First-principles data

[r2SCAN+rVV10 with HSE06 band edges] MgCdTe2 (Pmn21), Te vacancy, site 2a at 0 0.41 0.88 (remark: further charges may be stable): mean phonon energy (hole capture at charge +1) = 11 meV, classical barrier to nonradiative capture (hole capture at charge +1) = 0.07 eV